trigonal YMnScGaO6 in P31m, #157 was studied in r2SCAN, where its magnetisation with non-collinear order allowed equals 0.00 T and its resultant moment per magnetic site with spin orientations relaxed equals 0.00 μB.
Within r2SCAN+U, cubic V3MoO6 in Ia-3, #206 is found to have a magnetisation with non-collinear order allowed of 0.00 T and an EFM − E_min (minimum over collinear and non-collinear orders) of 17 meV per magnetic atom.